Computed values

MgY3N (Pm-3m) by DFT-PBEsol -> volume of the conventional unit cell (5 atoms) 112.0 Å³
YZrN2 (R-3m) by DFT-r2SCAN -> volume of the conventional unit cell (hexagonal axes, Z = 3) 157.8 Å³
SnSi2 (I-4m2) by MACE-MPA-0 (machine-learned potential) -> volume of the conventional unit cell 300.4 Å³, number of formula units Z 4, volume per atom 25.04 Å³
Hf3Nb3C4 (P3m1) by DFT-r2SCAN -> volume of the conventional unit cell 142.7 Å³, number of atoms in the cell 10